With r2SCAN+rVV10, we obtain for AuAgBr4 (space group C2/c) a heat of formation of -0.29 eV atom⁻¹.